Sn15InMg15BP32 (P1) by r2SCANh => volume of the conventional unit cell (Z = 1) 1558 Å³
Zn4Li4AsP3 (P-43m) by PBE => volume of the conventional unit cell (12 atoms) 195.9 Å³
La-Ag compound LaAg4 (I4/mmm) by mBEEF => volume of the conventional unit cell 219.9 Å³, number of formula units Z 2
BeNaSiF7 (R3) by r2SCAN => volume of the conventional unit cell (hexagonal axes, 30 atoms) 584.4 Å³, volume per atom 19.48 Å³
Na2AlF5 (sodium aluminum fluoride) (P4/mmm) by r2SCAN => volume of the conventional unit cell 104.7 Å³, number of atoms in the cell 8
Zr-W-Mn-Fe compound Zr2WMn2Fe (Cmcm) by r2SCAN => volume of the conventional unit cell 391.4 Å³, number of formula units Z 4
Rb2KCdF5 (rubidium potassium cadmium fluoride) (P4/mmm) by PBE0 => volume of the conventional unit cell 183.5 Å³, number of atoms in the cell 9
Bi7Lu8TeO32 (C2) by HSE06 => volume of the conventional unit cell 1204 Å³, number of formula units Z 2
BiHf17Sn6O48 (P2) by r2SCAN => volume of the conventional unit cell 1765 Å³, number of formula units Z 2
In2Al3P5 (indium aluminum phosphide) (Imm2) by MACE-MPA-0 (machine-learned potential) => volume of the conventional unit cell 458.0 Å³, number of atoms in the cell 20
beta-Fe2PO5 (I41/amd) by r2SCAN => volume of the conventional unit cell (32 atoms) 356.2 Å³
Mg3MnTe4 (magnesium manganese telluride) (I-42m) by r2SCAN => volume of the conventional unit cell (Z = 2) 532.8 Å³
Li11Ni2N5 (lithium nickel nitride) (Cm) by r2SCAN => volume of the conventional unit cell 420.8 Å³, number of atoms in the cell 36
Nb-Mo-Ga compound Nb2MoGa2 (P4/mbm) by SevenNet-0 (machine-learned potential) => volume of the conventional unit cell 165.8 Å³, number of atoms in the cell 10
Pt5AgSe (platinum silver selenide) (P4/mmm) by PBEsol => volume of the conventional unit cell 113.2 Å³, number of atoms in the cell 7, volume per atom 16.18 Å³
Hg6S3Se2Te (P3m1) by PBE => volume of the conventional unit cell 357.4 Å³, number of atoms in the cell 12, volume per atom 29.79 Å³